{"compound": "Bi3Te2O", "space_group": "P-3m1", "method": "r2SCAN+D3(BJ)-ATM", "unit cell volume [Å³]": 338.8, "number of formula units Z": 2}
{"compound": "InBPSb", "space_group": "P3m1", "method": "PET-OMat-S+D3(BJ) (machine-learned potential)", "unit cell volume [Å³]": 86.22, "number of formula units Z": 1}